Computed values

r²SCAN gives H<sub>6</sub>LaNaRu in F-43m (+2.25% shear strain between [001] and [110]) (remark: without LO-TO splitting) a highest zone-center phonon of 1830 cm⁻¹.
r2SCAN, for the best-conducting or the mean polarisation gives NZr<sub>4</sub> in Cmce (remark: above a zero of ε1 at 0.29 eV that is too damped to count) an energy of the lowest plasmon for the best-conducting or the mean polarisation of 16.33 eV.
r2SCAN+rVV10 predicts that C<sub>4</sub>H<sub>11</sub>GaN<sub>2</sub>S<sub>2</sub> in P2<sub>1</sub>/c has an electrons per atom (filled shells, Ga 4p) of 1.5, a band centre from the valence band top (filled shells, Ga 4p) of -4.86 eV, an electrons per atom (filled shells, C 2p) of 2.8, a band centre from the valence band top (filled shells, C 2p) of -5.87 eV, an electrons per atom (filled shells, S 3p) of 4.8 and a band centre from the valence band top (filled shells, S 3p) of -1.37 eV.
r²SCAN gives AlFO<sub>4</sub>Sr<sub>3</sub> in I4/mcm a rms displacement along one axis (Sr, 0 K) of 4.1 pm and a rms displacement along one axis (Sr, 300 K) of 8.5 pm.
r²SCAN predicts that Cu<sub>3</sub>In<sub>3</sub>O<sub>8</sub> in P2<sub>1</sub>/c (at 300 K) has a frequency below which heat is carried (50%) of 55 cm-1 and a frequency below which heat is carried (90%) of 138 cm-1.
r²SCAN predicts that FeIr<sub>2</sub>V in P4/mmm has an interband ε2 (0.5 eV) of 54, an interband ε2 (0.75 eV) of 39, an interband ε2 (1 eV) of 34, an interband ε2 (1.25 eV) of 35, an interband ε2 (1.5 eV) of 44 and an interband ε2 (2 eV) of 42.
r²SCAN predicts that O<sub>7</sub>Pb<sub>3</sub>Ru in Cmmm has a sizes of spin moments (with spin-orbit coupling, Ru) of 0.98 μB.
HSE06 predicts that In<sub>2</sub>O<sub>7</sub>Ti<sub>2</sub> in C2/m (+1% biaxial strain in the (001) plane) has a calculated smallest direct gap of 4.797 eV, an energy relative to the unstrained cell of 1.327 meV/atom and a mean in-plane stress, positive in tension of 2.147 GPa.
r²SCAN gives Au<sub>3</sub>Ga<sub>4</sub>MgY<sub>2</sub> in P-4m2 a nearest neighbours (Au–Ga) of 2.48 Å, a nearest neighbours (Mg–Ga) of 2.66 Å and a nearest neighbours (Y–Ga) of 3.18 Å.
r²SCAN gives Ca<sub>2</sub>O<sub>8</sub>SrV<sub>2</sub> in R-3m a hole mass (in the ab plane) of 1.9 m_e and a hole mass (along c) of 12 m_e.
r²SCAN gives N<sub>2</sub>ScTi<sub>2</sub> in Immm a nearest neighbours (Ti–N) of 2.07 Å and a nearest neighbours (Sc–N) of 2.24 Å.
r2SCAN+rVV10 predicts that Ba2SnTe2Se2 in P21/m has a hole mass (along b) of 0.24 m_e, a hole mass (at 4° from the normal to the bc plane) of 1.2 m_e and a hole mass (at 4° from c) of 1.3 m_e.